Calculated properties

[DFT-PBE] intermetallic YRhGa [Pnma]: cell volume V = 230.2 Å³, number of atoms in the cell = 12